Calculated properties

| formula | space group | functional | result |
|---|---|---|---|
| BaBiPS4 | No. 12 | r2SCAN | cell volume (Z = 4) 737.1 Å³; volume per atom 26.32 Å³ |
| NpI3Cl | No. 63 | r2SCAN+rVV10 | volume of the conventional unit cell (Z = 4) 825.0 Å³ |
| IrSb | P63/mmc | PBE | unit cell volume (4 atoms) 80.04 Å³ |
| Be4BC | No. 123 | r2SCAN | conventional cell volume (Z = 1) 43.86 Å³ |
| BaTi(PO4)2 | C2/m | r2SCAN+rVV10 | volume of the unit cell (24 atoms) 326.4 Å³ |
| NaLiZnSnS4 | I-4 | r2SCAN+rVV10 | unit cell volume (Z = 2) 363.0 Å³; volume per atom 22.69 Å³ |
| KCu4S3 | No. 123 | PBE | unit-cell volume (Z = 1) 141.7 Å³; volume per atom 17.71 Å³ |
| ZnGa3N4 | No. 215 | PET-OMAD-S (machine-learned potential) | unit-cell volume (Z = 1) 91.79 Å³; volume per atom 11.47 Å³ |